| Crystal | Symmetry | System | Functional | Remark | Magnetic moment [μB per atom] |
|---|---|---|---|---|---|
| intermetallic Mn2FeGa | - | (110) film, about 8 Å thick, with Al for the outermost Ga | r²SCAN | - | 1.91 |
| monoclinic Cs2MnAsO7C | No. 11 | - | r2SCAN+U | - | 0.00 |
| orthorhombic intermetallic Sc4Zr9Zn11 | No. 65 | - | r²SCAN | - | 0.00 |
| monoclinic MnBa2B2O6 | No. 12 | spins ferromagnetic | r²SCAN | - | 0.45 |
| hexagonal intermetallic WRu3 | No. 187 | - | r²SCAN | - | 0.00 |
| rhombohedral MgRh3S6O24 | No. 146 | - | r²SCAN | - | 0.03 |
| Mg3Fe2PdO4(BO3)2 | Pbam | - | r2SCAN+U | - | 0.00 |
| Cs3Ag3Sb2 | R-3m | - | r2SCAN+rVV10 | - | 0.00 |
| hexagonal intermetallic MnNi5 | No. 189 | - | r²SCAN | - | 1.16 |
| orthorhombic intermetallic SrCaPb | No. 62 | - | r²SCAN | - | 0.00 |
| orthorhombic MnVO3 (manganese vanadium oxide) | No. 63 | - | r2SCAN+U | - | 1.20 |
| zircon-type LuVO4 | I41/amd | - | r²SCAN | - | 0.00 |
| Co3RuIr3 | P63/m | - | r²SCAN | - | 0.00 |
| Fe2Co5 | C2/m | - | r²SCAN | - | 2.18 |
| tetragonal intermetallic HfCu | No. 99 | - | r²SCAN | - | 0.00 |
| tetragonal intermetallic YNb2Co2 | No. 139 | - | r²SCAN | - | 0.00 |
| GdVO4 | I41/amd | - | r2SCAN+D4 | in its own antiferromagnetic order | 0.00 |
| cubic intermetallic MnFe7 | No. 229 | - | r²SCAN | - | 2.78 |
| tetragonal In3GaP4 (indium gallium phosphide) | No. 121 | - | HSE06 | - | 0.00 |
| orthorhombic Ba2GeTe2Se2 | No. 62 | - | r2SCAN+rVV10 | - | 0.00 |
| orthorhombic Ti5Co2AuC5 (titanium cobalt gold carbide) | No. 51 | - | GGA-PBEsol | the magnetic order is undecided | 0.21 |
| TbReCo | Cmcm | - | r²SCAN | 4f moments left out | 0.00 |
| trigonal intermetallic MnMoIr6 | No. 164 | 2 + 2 superlattice | GGA-PBEsol | - | 0.29 |
| tetragonal intermetallic TiMn2 | No. 139 | - | r²SCAN | - | 0.00 |